First-principles data

[r2SCAN] Na2H2P2O7 (space group Fddd) (remark: has imaginary modes): most negative phonon frequency = -684 1/cm, phonon cut-off frequency ν_max = 1500 1/cm
[r2SCAN] gadolinium scandate (space group P6_3/mmc) (remark: has imaginary modes): most negative phonon frequency = -69 1/cm, phonon cut-off frequency ν_max = 696 1/cm
[r2SCAN] Sr2Rh (space group Fm-3m) (remark: has imaginary modes): most negative phonon frequency = -32 1/cm, phonon cut-off frequency ν_max = 149 1/cm
[r2SCAN+rVV10] Cs2OsO3 (space group P6_3/mmc) (remark: has imaginary modes): most negative phonon frequency = -71 1/cm, phonon cut-off frequency ν_max = 913 1/cm